Simulation summary

compound  space group  case  method  remark  γ_surf [J m⁻²]
Cd₂BaSb₂  P3̄m1, no. 164  (011̄2) slab  r²SCAN+rVV10  -  0.58
HfPdSi  Pnma  (010) surface, 5.8 Å film  PBE  -  2.23
Nb₂HfCN₂  P3̄m1, no. 164  (101̄0) slab, film 10.9 angstroms in thickness  PBEsol  -  2.60
Ga₄Mo  Im3̄m, no. 229  (110) slab, alternative termination  r2SCAN  -  1.50
IrBiTe  P2₁/c, no. 14  (001) slab  r²SCAN+rVV10  -  0.96
CsCl-type PdYb  -  (110) slab  r²SCAN+rVV10  -  1.18
HfO2  P42/nmc  (100) surface, 7.1 Å film  PBE  doubtful: it includes the strain energy of another functional's geometry  0.94
NiS2  Pnnm  (110) surface  r2SCAN  may be polar  0.80
PdCoFe₂  P4/mmm, no. 123  (110) slab, film 5.8 angstroms in thickness  PBE  -  1.98
Cd₅STe₄  R3m, no. 160  (112̄0) slab, film 6.7 angstroms in thickness  LDA  -  0.36
HfZr2  P6/mmm  (11-22) surface  r2SCAN  -  1.91
BeIr₂Si  Fm3̄m, no. 225  (100) slab  PBE  -  1.80